Q: What does r²SCAN give for ScRhPd2 (P4/mmm)?
A: The PDOS(E_F) of scandium 3d orbitals per eV per atom of Sc is 0.42, the PDOS(E_F) of rhodium 4d orbitals per eV per atom of Rh is 1.52 and the PDOS(E_F) of palladium 4d orbitals per eV per atom of Pd is 0.78.

Q: What does PET-OMat-S (machine-learned potential) give for a neutral Sr vacancy in SrCaNi4Sn2 (P-6m2) (32-atom cell, from the pure elements)?
A: The ΔE_f is 2.6 eV.

Task: estimate the r²SCAN result for AgSbSO2F6 (10-1) (P21/c) (terminated by 4 F over F, from the bulk band edges).
Answer: surface electron affinity 4.9 eV

Task: estimate the r²SCAN result for CrMnRu (Imma).
Answer: bare plasma frequency ω_pl 3.87 eV, rms Fermi velocity ⟨v_F²⟩^(1/2) 2.76 ×10⁵ m/s, resistivity–mean free path product (ρλ) 10.2 ×10⁻¹⁶ Ω m², minimum plasma frequency 3.21 eV, Drude plasma energy (maximum over directions) 4.16 eV and resistivity–mean free path product along the best axis 8.91 ×10⁻¹⁶ Ω m²

Task: estimate the DD-RSH-CAM result for gallium-site silicon in Ga3AlO6 (R-3) (site 6c at 0 0 0.07).
Answer: (0/1+) level relative to the valence band maximum 6.74 eV and (0/1+) level's depth below the conduction band minimum 0.02 eV

Q: What does r²SCAN give for ErCoSi2 (Cmcm)?
A: The PDOS(E_F) of erbium 5d orbitals per eV per atom of Er is 0.47, the PDOS(E_F) of cobalt 3d orbitals per eV per atom of Co is 0.66 and the PDOS(E_F) of silicon 3p orbitals per eV per atom of Si is 0.20.

Q: What does r²SCAN+D3(BJ) give for SrN (C2/m)?
A: The density of states within about 0.2 eV of the Fermi energy is 0.500 states/eV per atom.

Task: estimate the r²SCAN+rVV10 result for a random solid solution of Ti0.359Zr0.641S2 (P-3m1).
Answer: ΔH_mix 17.7 meV/atom, regular-solution coefficient of the mixing energy 0.230 eV per shared site, theoretical density 3.58 g/cm^3 and volume expansion relative to Vegard's rule 0.3 %

Task: estimate the r²SCAN+U result for FeTiSbO6 (P42nm).
Answer: upper limit of the phonon spectrum 793 cm⁻¹, average phonon frequency 392 cm⁻¹, first-moment Debye temperature 752 K, maximum phonon gap 0 cm⁻¹, zero-point energy 72.9 meV/atom and c_V(298 K) 0.513 kJ/(kg K)

Q: What does r²SCAN give for LaMg4Ag2 (Cmmm)?
A: The V_zz at the La nucleus is 5.05 ×10²¹ V/m², the EFG asymmetry parameter η at the La site is 0.13, the La quadrupolar coupling constant C_Q (absolute value) is 25.1 MHz, the highest nuclear quadrupole resonance frequency of lanthanum is 5.38 MHz, the V_zz at the Ag nucleus is -3.73 ×10²¹ V/m² and the EFG asymmetry parameter η at the Ag site is 0.11.

Task: estimate the r²SCAN result for B2SeS2 (I41md).
Answer: stiffness matrix element C11 208 GPa, stiffness matrix element C12 20.3 GPa, stiffness matrix element C13 27.0 GPa, stiffness matrix element C33 138 GPa, stiffness matrix element C44 69.2 GPa and stiffness matrix element C66 45.7 GPa

Q: What does r²SCAN give for GeNb2MoS6 (0001) (P6322) (against: TiO2)?
A: The depth of the valence band maximum below the vacuum level in semilocal DFT is 4.47 eV and the surface electron affinity at the semilocal level is 3.84 eV.

Task: estimate the r²SCAN result for Sc2ZnCdSn2 (Amm2).
Answer: calculated band gap 0.0 eV

Q: What does PBEsol+DMFT give for WPd4 (I4/m)?
A: The maximum long-time d-shell magnetic moment in the paramagnetic phase is 0.019 μB, the largest instantaneous d-shell moment m_inst is 0.770 μB and the effective mass enhancement is 1.028.

Q: What does r²SCAN give for MgZrPt4Ga2 (Amm2)?
A: The heat of formation is -0.9 eV atom⁻¹.

Q: What does r²SCAN give for Sc2Pd5In (Pbam)?
A: The absorptive part of the interband relative permittivity at 0.5 eV is 48, the absorptive part of the interband relative permittivity at 0.75 eV is 24, the absorptive part of the interband relative permittivity at 1 eV is 25, the absorptive part of the interband relative permittivity at 1.25 eV is 30, the absorptive part of the interband relative permittivity at 1.5 eV is 28 and the absorptive part of the interband relative permittivity at 2 eV is 28.

Task: estimate the r²SCAN result for CaAl2O4 (101) (P21/m) (terminated by AlO over AlO3, from the bulk band edges).
Answer: surface electron affinity 0.3 eV

Task: estimate the HSE06+D3 result for a 2D sheet of Te2As2S (R-3m) (3 layers).
Answer: surface ionization potential 5.0 eV

Task: estimate the r²SCAN result for YSc2Mg8 (C2/m).
Answer: per-atom electron population of the occupied Y(4d) states 3.0, mean energy of the filled yttrium 4d states measured from the Fermi level -1.29 eV, per-atom electron population of the occupied Sc(3d) states 2.1 and mean energy of the filled scandium 3d states measured from the Fermi level -1.01 eV

Task: estimate the r²SCAN result for LaPtGa4 (Cmcm).
Answer: shear modulus G 47.0 GPa, E 120 GPa, Poisson's ratio 0.28, theoretical density 8.76 g/cm^3, B 89.7 GPa and A^U 0.32

Q: What does PET-OMat-S (machine-learned potential) give for Pb3SSe2 (C2/m)?
A: The min. optical phonon freq. at Γ (imag. as negative) is 10.03 cm⁻¹.

Q: What does r²SCAN and r²SCAN+rVV10 give for SiAsSe (Pnna)?
A: The static k value is 9.

Q: What does GGA-PBEsol give for Ti4CO (110) (I41md) (7.4 Å film)?
A: The E_vac − E_F is 3.3 eV.

Q: What does r²SCAN+rVV10 give for PtSiS3 (C2/m)?
A: The bulk modulus K is 30 GPa.

Q: What does r²SCAN give for Na3Tl3OsO8 (C2/m)?
A: The magnetization M is 0.0 Bohr magnetons per atom.

Task: estimate the HSE result for Be on Ga's site next to Si on Sb's site in zinc-blende GaSb (F-43m).
Answer: E_b for p-type limit, E_F = E_v (energy cost of separating the pair) -0.50 eV, E_b for E_F = E_v + E_g/2 (energy cost of separating the pair) -0.50 eV, E_b for n-type limit, E_F = E_c (energy cost of separating the pair) -0.50 eV and E_b for neutral defects (energy cost of separating the pair) -0.50 eV

Q: What does r²SCAN+D3(BJ) give for As4S3O (P1)?
A: The min. optical phonon freq. at Γ (imag. as negative) is 53.82 cm⁻¹.

Task: estimate the HSE result for zirconium-site lutetium in amorphous O-Zr (33.3 at.% Zr, balance O) (remark: this method failed its lab check; a learned potential made the glass).
Answer: site-to-site spread (1σ) of the (0/-1) transition level above the valence band maximum 0.28 eV

Task: estimate the dielectric-dependent PBE0 result for amorphous Ba0.8Zr0.2O1.2 on InGaAs2 (remark: a learned potential made the glass; this method failed its lab check).
Answer: calculated insulator band gap 4.205 eV

Task: estimate the HSE result for Lu on Hf's site next to interstitial Li in monoclinic HfO2 (P21/c) (remark: some electrons of Lu_Hf–Li_i(-1) may be the host's own).
Answer: (1-/0) level relative to the valence band maximum 5.57 eV and (1-/0) level's depth below the conduction band minimum 0.12 eV

Q: What does r²SCAN+rVV10 give for CuCoMnTe3 (P21/m)?
A: The magnetization M is 0.3 Bohr magnetons per atom.

Q: What does r²SCAN with HSE06 band edges give for oxygen-site nitrogen in BaPr2Sc2O7 (P42/mnm) (site 8j at 0.31 0.31 0.29) (remark: further charges may be stable; 4f levels left out)?
A: The (2+/3+) level relative to the valence band maximum is 1.06 eV, the (2+/3+) level's depth below the conduction band minimum is 4.12 eV, the (1+/2+) level relative to the valence band maximum is 1.41 eV, the (1+/2+) level's depth below the conduction band minimum is 3.77 eV, the (0/1+) level relative to the valence band maximum is 1.48 eV and the (0/1+) level's depth below the conduction band minimum is 3.70 eV.